According to r²SCAN, orthorhombic Sr2Mg5Au3 (Cmc2_1) has a DOS(E_F) of 0.52 per eV per atom.
According to r²SCAN+rVV10, orthorhombic C2PN3Cl4 (Cmcm) has a m*_h,b of 0.86 m_0, an a-axis hole effective mass of 7.1 m_0 and a hole effective mass along c of 8.1 m_0.
At the r²SCAN level, tetragonal HfCuGe (I4/mmm) shows a net magnetization of 0.00 μB per atom.
According to r²SCAN, YPd (Pm-3m) has a real part of the dielectric function at 633 nm of -6.8 and an absorptive part ε_2 of the complex permittivity for 633 nm light of 9.4.
At the HSE06 level, triclinic Lu2FeTiO6 (P-1) shows a magnitude of the largest Fe magnetic moment within atomic spheres of 3.44 μ_B.
According to r²SCAN+U+rVV10, monoclinic RbMoCl6 (C2/c) has a distance between the nearest molybdenum and chlorine atoms of 2.33 Å and a distance between the nearest rubidium and chlorine atoms of 3.43 Å.
According to r²SCAN, SrPd4SnP2 (P4/mmm) has a C_abs/V of a small sphere in water (400–700 nm) of 25 μm²/μm³ and a C_abs/V of a small sphere in water (700–1350 nm) of 7.2 μm²/μm³.
According to r²SCAN, trigonal Li2NbF6 (P-31m) has a bulk modulus of 64 GPa.
At the r²SCAN level, CoNiPd (I4mm) shows a spontaneous magnetization of 0.96 T and a spin polarization at the Fermi level of -58 %.
According to HSE06, the Si_Hf–Mg_Hf complex in HfZrO4 (Pc) (an ordered alloy) (remark: the host may rearrange around Mg_Hf–Si_Hf(0)) has a total magnetisation (charge state 0) of 0 μ_B.
At the PET-MAD-S 1.6 (machine-learned potential) level, Mg2SeTe (P3m1) shows a mean atomic volume of 29.9 Å3/atom.
According to HSE06, tetragonal In2CrCl4 (I4/mmm) has a calculated electronic band gap of 0.59 eV.
At the DD-RSH-CAM level, v_V in maricite-type AgMgVO4 (remark: further charges may be stable) shows an ε(-1/+2) − E_v of 2.26 eV, an E_c − ε(-1/+2) of 2.98 eV, an ε(-2/-1) − E_v of 2.75 eV, an E_c − ε(-2/-1) of 2.49 eV, an ε(-4/-2) − E_v of 3.17 eV and an E_c − ε(-4/-2) of 2.07 eV.
According to r²SCAN with HSE06 band edges, V_S in monoclinic BaBiBS4 (C2/m) (site 4i at 0.34 0 0.95, in the growth that favours it most) has a defect formation energy at the valence band maximum (q = +2) of -2.04 eV, a defect formation energy at the valence band maximum (q = +1) of -0.20 eV, a defect formation energy at the valence band maximum (q = 0) of 1.44 eV, a defect formation energy at the valence band maximum (q = -1) of 3.44 eV and a defect formation energy at the valence band maximum (q = -2) of 4.97 eV.
At the BLYP level, tetragonal LiCuGa2Se4 (I-42m) shows a hole eff. mass (directional harmonic avg.) of 0.369 m_0.
At the r²SCAN level, orthorhombic V2Zn2Ga (Cmcm) shows an intraband plasma frequency of 3.38 eV, an rms band velocity at the Fermi level of 3.98 ×10⁵ m/s, a λ × ρ_0 of 20.0 ×10⁻¹⁶ Ω m², a minimum plasma frequency of 1.79 eV, a largest principal plasma frequency of 4.10 eV and a resistivity–mean free path product along the best axis of 14.0 ×10⁻¹⁶ Ω m².